First-principles data

| Crystal | Space group | Theory | Result |
|---|---|---|---|
| Hf2ZrTiO8 | Cmmm | PET-OMat-S (machine-learned potential) | conventional cell volume 294.6 Å³; number of formula units Z 2 |
| BiLiF4 | I41/amd, #141 | PBEsol | volume of the unit cell (24 atoms) 318.0 Å³ |
| HgCuAgSiS4 | Pc, #7 | r2SCAN+rVV10 | unit cell volume (16 atoms) 327.0 Å³ |
| Al4Zn3La2In | P-4m2, #115 | PBEsol | unit-cell volume (Z = 1) 202.1 Å³ |